Simulation summary

Crystal  Space group  Theory  Remark  Result
Cu$_{2}$IO$_{6}$  P2$_{1}$2$_{1}$2  r²SCAN  -  net magnetic moment 1.00 μB per formula unit
Ba$_{3}$Sb  C2/m  r2SCAN+rVV10  the magnetic order is undecided  magnetic moment per formula unit 0.99 μB